crystal; symmetry; functional; result
tetragonal intermetallic HgPb2; I4/mmm, No. 139; LDA; cell volume (Z = 2) 159.1 Å³
rhombohedral yttrium aluminum oxide YAl3O6; R3, No. 146; LDA; "conventional cell volume (hexagonal axes) 279.8 Å³; number of atoms in the cell 30"